DFT results

W2Fe3P (tungsten iron phosphide) (No. 194), (10-10) facet, 12.3 Å slab
functional: PBEsol+DMFT
electronic specific heat coefficient Cel/T: 54.354 mJ/(mol K²)

Zr2Co2Ag (Immm)
functional: PBEsol+DMFT
electronic specific heat coefficient Cel/T: 13.345 mJ/(mol K²)

Fe6GeGa (No. 187)
functional: PBEsol+DMFT
electronic specific heat coefficient Cel/T: 204.64 mJ/(mol K²)

CoAg3Ti3Al (C222)
functional: PBEsol+DMFT
electronic specific heat coefficient Cel/T: 42.064 mJ/(mol K²)